Computed values

Formula  Space group  Method  Bulk resistivity at room temperature [μΩ·cm]
WMoN  C2/m  DFT-PBEsol  37.8
Ti2Pd3Pt3  P63/mmc  DFT (r2SCAN)  37.7
VAl  P21/m  DFT (r2SCAN)  25.5
Hf4GaP  I422  DFT-PBEsol  26.8
ZrSe  P63/mmc  DFT-PBEsol  27.8
SrPtP  P-6m2  DFT (r2SCAN)  28.1
Mg2Y  I4/mmm  DFT-PBEsol  22.6
TaNb2Si2  P4/mbm  DFT-PBEsol  46.3
La2AgCd3  P-6m2  DFT-PBEsol  56.9
In2Ti5N3  R-3m  DFT (r2SCAN)  59.0
Ho2CdGe2  P4/mbm  DFT (r2SCAN)  39.0
Hf3In  Pm-3m  DFT (r2SCAN)  35.0